DFT (r2SCAN) predicts that a (010) slab of BaCoOS [#63] (outermost layer S, subsurface Ba) has a filled surface states above valence top of 0.21 eV and a tensile surface stress averaged over directions of 0.9 N/m.
DFT (r2SCAN) predicts that TiVAs [Pnma] has a formation energy of -0.88 eV per atom.
DFT (r2SCAN) gives LaNi [#63] a net magnetic moment of 0.00 μB per atom.
DFT (r2SCAN) gives CePrO2Te [I4mm] (remark: 4f levels left out) a computed band gap of 0.62 eV.
DFT (r2SCAN) predicts that BaSrAu2 [#123] has a mean interband ε2 from 800 to 2500 nm of 12.
DFT (r2SCAN) predicts that Y2B5 [C2/c] has an elastic constant (C46) of -31.6 GPa.
hybrid DFT (HSE06) gives Ba12P6N [R-3] a computed band gap of 0.00 eV.
DFT (r2SCAN) predicts that Mg7Al [#139] has a bulk modulus of 43 GPa.
GW (G0W0@r²SCAN) gives Mg7NiO8 [#123] a computed band gap of 5.00 eV.
r²SCAN+U shifted to the HSE06 gap predicts that Fe3OF5 [P1] has a refractive index at 589 nm (at 20° from b) of 1.71, a refractive index at 589 nm (at 22° from a) of 1.77 and a refractive index at 589 nm (at 12° from c) of 1.91.
r²SCAN+rVV10 predicts that Ba5SrAs4 [Immm] has a bulk modulus of 29 GPa.
DFT (r2SCAN) gives ZrMnGa5 [#123] a plasma frequency of 3.26 eV, a rms Fermi velocity of 5.00 ×10⁵ m/s, a resistivity times mean free path of 25.5 ×10⁻¹⁶ Ω m², a lowest plasma frequency of 2.87 eV, a highest plasma frequency of 3.91 eV and a resistivity times mean free path along best axis of 18.1 ×10⁻¹⁶ Ω m².
PET-OMAD-S (machine-learned potential) predicts that K2ZnGeCl6 [#146] (+1.5% biaxial strain in the (10-10) plane) has an energy relative to the unstrained cell of 0.405 meV/atom and a mean in-plane stress, positive in tension of 0.169 GPa.
r²SCAN+rVV10 gives ZrMo2 (100) on orthorhombic BaTiO3 (010) a shortest distance across of 2.05 Å and an interface dipole of -0.126 eV.
DFT (r2SCAN) gives a (20-1) slab of Sc6O5 [#12] a work function of 3.05 eV.
r²SCAN+rVV10 shifted to the HSE06 gap gives Sr3PbBr6Cl2 [C2/m] a refractive index at long wavelengths of 1.83, an electronic permittivity of 3.33, a refractive index at 589 nm of 1.87, a birefringence at long wavelengths of 0.046, a birefringence at 589 nm of 0.051 and a Abbe number of 25.
r²SCAN+U predicts that KCu2SnF8 [P-1] has a states at Fermi level with spin-orbit coupling of 0.38 per eV per atom.
hybrid DFT (HSE06) predicts that LuSiO [#166] (+3.38% shear strain between [11-20] and [1-100]) has a mean electron effective mass of 0.26 electron masses.
r²SCAN+rVV10 with HSE06 band edges predicts that O on S's site in GeS [P21/m] (in the growth that favours it most) (remark: The perfect crystal gains by a distortion that a defect or a carrier set off in another calculation, so it is probably unstable at 0 K, and these numbers are for the undistorted form) has a formation energy with Fermi level at valence band top (charge 0) of 0.82 eV, a formation energy with Fermi level at valence band top (charge -1) of 2.16 eV and a formation energy with Fermi level at valence band top (charge -2) of 2.29 eV.
DFT (r2SCAN) gives FeRh3Pt12 [P4/mmm] a mean Bader basin volume (Fe) of 9.4 Å³, a mean Bader basin volume (Rh) of 13.5 Å³ and a mean Bader basin volume (Pt) of 15.7 Å³.
TPSS predicts that a (11-20) slab of MoGe2 [#180] (8.8 Å film) (remark: doubtful: it includes the strain energy of another functional's geometry) has a surface energy of 1.51 J/m².
DFT (r2SCAN) gives SrPt4Si12 [Im-3] a unscreened plasma energy of free electrons of 3.99 eV, a lowest plasmon of 17.46 eV, a plasmonic quality −ε1/ε2 at 633 nm of 0.32, a sunlight absorbed by an opaque piece of 37 %, a daylight through a 10 nm film of 36 % and a mean interband ε2 from 800 to 2500 nm of 51.
DFT (r2SCAN) predicts that Y2FeZn [P4/mmm] has a states at the Fermi level of 0.98 per eV per atom.
r²SCAN+rVV10 predicts that SnSb2 [#123] has a spin polarisation of the current, negative for the minority spin of 0.00 %, a root-mean-square Fermi velocity of 15.03 10⁵ m/s, a lowest plasma frequency of any direction of 9.53 eV, a resistivity times mean free path of 8.0 10⁻¹⁶ Ω m², a resistivity times mean free path, along the best axis of 7.8 10⁻¹⁶ Ω m² and a resistivity times mean free path, along the worst axis of 8.4 10⁻¹⁶ Ω m².
DFT (r2SCAN) predicts that Sr3Al3Ge2SbO14 [#150] has a highest phonon frequency of 894 cm-1, a highest longitudinal phonon frequency at gamma of 886 cm-1, a mean phonon frequency of 400 cm-1, a Debye temperature of the mean phonon frequency of 767 K, a widest phonon gap of 79 cm-1 and a zero point energy of 74.4 meV/atom.
DFT (r2SCAN) predicts that a (10-10) slab of hexagonal Ti3Sn (5.1 Å film) has a work function of 4.46 eV.
HSE06+D3 gives BaSiSb2 [#122] a computed band gap of 0.00 eV.
LDA (VWN) predicts that MgCuAl [#63] has a density of states within about 0.2 eV of the Fermi level of 0.285 states/eV per atom.
mBEEF gives Ba3Bi2C7 [#139] a density of states within about 0.4 eV of the Fermi level of 0.846 states/eV per atom.
DFT (r2SCAN) predicts that Ca3Hg3Sb4 [#36] (remark: without scattering by electrons; metallic, and in good metals electrons carry most of the heat; the lattice part leaves out scattering by electrons, so may be too high) has a lattice thermal conductivity along a at 300 K by the Boltzmann equation in r2SCAN of 0.29 W/(m K), a lattice thermal conductivity along b at 300 K by the Boltzmann equation in r2SCAN of 0.25 W/(m K), a lattice thermal conductivity along c at 300 K by the Boltzmann equation in r2SCAN of 0.39 W/(m K), a mean lattice thermal conductivity with one isotope of each element at 300 K by the Boltzmann equation in r2SCAN of 0.31 W/(m K) and a lattice thermal conductivity in its best direction at 300 K by the Boltzmann equation in r2SCAN of 0.39 W/(m K).
DFT (r2SCAN) gives Sn on In's site next to a vacancy of Ga in InGaZnO4 [P2/m] (an ordered alloy) (remark: the host may rearrange around Sn_In–v_Ga(+1)) a transition level above valence band (+1/-1) of 0.21 eV.
r²SCAN with HSE06 band edges predicts that interstitial H (H_i) in CsNbB2O6 [#31] has a zero phonon line (hole capture at charge 0) of 3.66 eV, a relaxation energy (hole capture at charge 0) of 0.82 eV, a mean phonon energy (hole capture at charge 0) of 111 meV, a classical barrier to nonradiative capture (hole capture at charge 0) of 2.47 eV, an emission peak if radiative (hole capture at charge 0) of 2.84 eV and an emission width at 300 K (hole capture at charge 0) of 0.72 eV.